| Formula | Symmetry | System | Theory | Remark | Result |
|---|---|---|---|---|---|
| Bi4Ti3O12 | Aea2 | - | r2SCAN meta-GGA | - | net magnetic moment μ 0.00 Bohr magnetons per atom |
| Ag2Cd | Cmcm | - | r2SCAN meta-GGA | - | calculated density 10.01 g/cm^3; ΔE vs. competing phases 1 meV/atom; cohesive energy (E_coh) 2.33 eV/atom; density of states at the Fermi energy 0.27 per eV per atom |
| AlGaInP3 | P3m1 | - | PET-OMat-S (machine-learned potential) | - | minimum optical phonon frequency ω_min at the Γ point (imaginary modes negative) 57.18 cm⁻¹ |
| NaAsCO | R3m | - | DFT (PBE) | doubtful: it relaxed to a cell whose proportions differ from the given one's by over 8% | hole effective mass (harmonic mean over directions) 1.593 m0 |
| In3P2SBr | Pmn2_1 | - | HSE06 hybrid DFT | - | theoretical direct band gap 1.82 eV |
| Be2NaH5 | P321 | - | r2SCAN meta-GGA | - | energy cost of H2 loss 0.29 eV per molecule; first-step weight loss due to H2 release 6.57 % |
| Ge3Si | P-4m2 | under uniaxial strain of +4.5% in the [001] direction | MS2 | - | atomic volume 22.6 Å³/atom |
| SnGeBi4Se8 | Cm | - | rev-vdW-DF2 | doubtful: the gap is so narrow that the bands may be crossed or inverted | theoretical direct band gap 0.199 eV |